Tl2CuHgCl6 (space group No. 12); r2SCAN+U+rVV10; EFG tensor eigenvalue Vzz for Tl: -2.21 ×10²¹ V/m²; thallium electric field gradient (EFG) asymmetry parameter: 0.09; EFG tensor eigenvalue Vzz for Cu: -11.4 ×10²¹ V/m²; copper electric field gradient (EFG) asymmetry parameter: 0.02; magnitude of the Cu quadrupole coupling constant: 60.8 MHz; Cu NQR frequency ν_NQR (highest line): 30.4 MHz
C6H8ClNO (space group No. 14); r2SCAN+rVV10; EFG tensor eigenvalue Vzz for O: 14.9 ×10²¹ V/m²; oxygen electric field gradient (EFG) asymmetry parameter: 0.73; magnitude of the O quadrupole coupling constant: 9.21 MHz; O NQR frequency ν_NQR (highest line): 2.55 MHz; EFG tensor eigenvalue Vzz for N: 2.03 ×10²¹ V/m²; nitrogen electric field gradient (EFG) asymmetry parameter: 0.50
Y6ScS8 (space group No. 225); r²SCAN; EFG tensor eigenvalue Vzz for Y: -0.71 ×10²¹ V/m²; yttrium electric field gradient (EFG) asymmetry parameter: 0.06; EFG tensor eigenvalue Vzz for Sc: 0.00 ×10²¹ V/m²
Ti2Ta2Rh (space group No. 139); r²SCAN; EFG tensor eigenvalue Vzz for Ti: -0.16 ×10²¹ V/m²; titanium electric field gradient (EFG) asymmetry parameter: 0.00; magnitude of the Ti quadrupole coupling constant: 0.984 MHz; Ti NQR frequency ν_NQR (highest line): 0.211 MHz; EFG tensor eigenvalue Vzz for Ta: 16.3 ×10²¹ V/m²; tantalum electric field gradient (EFG) asymmetry parameter: 0.00
Pd4Sb (space group No. 87); r²SCAN; EFG tensor eigenvalue Vzz for Pd: 4.47 ×10²¹ V/m²; palladium electric field gradient (EFG) asymmetry parameter: 0.61; magnitude of the Pd quadrupole coupling constant: 71.3 MHz; Pd NQR frequency ν_NQR (highest line): 20.1 MHz; EFG tensor eigenvalue Vzz for Sb: 6.25 ×10²¹ V/m²; antimony electric field gradient (EFG) asymmetry parameter: 0.00
BaCa6Mg2 (space group No. 123); r²SCAN; EFG tensor eigenvalue Vzz for Ba: 1.99 ×10²¹ V/m²; barium electric field gradient (EFG) asymmetry parameter: 0.00; magnitude of the Ba quadrupole coupling constant: 11.4 MHz; Ba NQR frequency ν_NQR (highest line): 5.68 MHz; EFG tensor eigenvalue Vzz for Mg: -0.70 ×10²¹ V/m²; magnesium electric field gradient (EFG) asymmetry parameter: 0.00
ScFe2RuC (space group P4/mmm); r²SCAN; EFG tensor eigenvalue Vzz for Sc: 0.37 ×10²¹ V/m²; scandium electric field gradient (EFG) asymmetry parameter: 0.00; magnitude of the Sc quadrupole coupling constant: 1.99 MHz; Sc NQR frequency ν_NQR (highest line): 0.427 MHz; EFG tensor eigenvalue Vzz for Fe: -2.42 ×10²¹ V/m²; iron electric field gradient (EFG) asymmetry parameter: 0.92
Nb2FeP (space group No. 11); r²SCAN; EFG tensor eigenvalue Vzz for Fe: -0.75 ×10²¹ V/m²; iron electric field gradient (EFG) asymmetry parameter: 1; EFG tensor eigenvalue Vzz for P: -1.01 ×10²¹ V/m²; phosphorus electric field gradient (EFG) asymmetry parameter: 0.38
Cs2SnSb2 (space group No. 72); r2SCAN+rVV10; EFG tensor eigenvalue Vzz for Sb: -36.0 ×10²¹ V/m²; antimony electric field gradient (EFG) asymmetry parameter: 0.58; magnitude of the Sb quadrupole coupling constant: 473 MHz; Sb NQR frequency ν_NQR (highest line): 134 MHz
RbAcAu2Sb2 (space group No. 164); r2SCAN+rVV10; EFG tensor eigenvalue Vzz for Sb: -25.6 ×10²¹ V/m²; antimony electric field gradient (EFG) asymmetry parameter: 0.00; magnitude of the Sb quadrupole coupling constant: 336 MHz; Sb NQR frequency ν_NQR (highest line): 101 MHz
Ag2PSe5 (space group No. 1); r2SCAN+rVV10; EFG tensor eigenvalue Vzz for P: -8.07 ×10²¹ V/m²; phosphorus electric field gradient (EFG) asymmetry parameter: 0.47
LiYCdBr6 (space group P-31c); r2SCAN+rVV10; EFG tensor eigenvalue Vzz for Li: -0.013 ×10²¹ V/m²; lithium electric field gradient (EFG) asymmetry parameter: 0.00; magnitude of the Li quadrupole coupling constant: 0.012 MHz; Li NQR frequency ν_NQR (highest line): 0.006 MHz; EFG tensor eigenvalue Vzz for Y: 0.23 ×10²¹ V/m²; yttrium electric field gradient (EFG) asymmetry parameter: 0.00
GaUCl5 (space group No. 15); r2SCAN+U; EFG tensor eigenvalue Vzz for Ga: 1.52 ×10²¹ V/m²; gallium electric field gradient (EFG) asymmetry parameter: 0.11; magnitude of the Ga quadrupole coupling constant: 6.27 MHz; Ga NQR frequency ν_NQR (highest line): 3.14 MHz
Sr3P2O2S6 (space group P-3m1); r²SCAN; EFG tensor eigenvalue Vzz for P: -2.18 ×10²¹ V/m²; phosphorus electric field gradient (EFG) asymmetry parameter: 0.00; EFG tensor eigenvalue Vzz for O: 8.74 ×10²¹ V/m²; oxygen electric field gradient (EFG) asymmetry parameter: 0.00; magnitude of the O quadrupole coupling constant: 5.41 MHz; O NQR frequency ν_NQR (highest line): 1.62 MHz
Zr2CBi (space group No. 166); r²SCAN; EFG tensor eigenvalue Vzz for Bi: -56.5 ×10²¹ V/m²; bismuth electric field gradient (EFG) asymmetry parameter: 0.00; magnitude of the Bi quadrupole coupling constant: 576 MHz; Bi NQR frequency ν_NQR (highest line): 96.0 MHz
La2MnCo2 (space group No. 71); r²SCAN; EFG tensor eigenvalue Vzz for La: 6.61 ×10²¹ V/m²; lanthanum electric field gradient (EFG) asymmetry parameter: 0.43; magnitude of the La quadrupole coupling constant: 32.9 MHz; La NQR frequency ν_NQR (highest line): 6.92 MHz; EFG tensor eigenvalue Vzz for Mn: 7.72 ×10²¹ V/m²; manganese electric field gradient (EFG) asymmetry parameter: 0.26